Calculated properties

With r2SCAN0, we obtain for Cs2Mg2Zn6As5P [Fmm2] a calculated VBM–CBM gap of 1.85 eV.

With r2SCAN0, we obtain for Cd3Hg3Se2Te4 [Cm] a calculated VBM–CBM gap of 1.39 eV.

With HSE06, we obtain for C22H19NOSe [P1] a calculated VBM–CBM gap of 3.05 eV.

With HSE06, we obtain for BaCr2O7 [C2/c] a calculated VBM–CBM gap of 4.07 eV.